Simulation summary

crystal & space group & functional & result \\
\hline
Fe4 Ga2 O9 & C2/m, #12 & r²SCAN+U & gain of a spin spiral over the lowest collinear order 5.1 meV per magnetic atom \\
Ag1 F6 K1 Ni2 & P4/mmm, #123 & r²SCAN+U & gain of a spin spiral over the lowest collinear order 0.0 meV per magnetic atom; share of a twist's cost that competing couplings take away 10 %; angle from collinear of the spiral's nearest spins that turn 0.00 °; twist of the spin spiral 0 ° per nm \\
Li6FeCr(CO3)2(PO4)2 & Pm & r²SCAN+U & gain of a spin spiral over the lowest collinear order 0.0 meV per magnetic atom; angle from collinear of the spiral's nearest spins that turn 0.00 °; twist of the spin spiral 0 ° per nm \\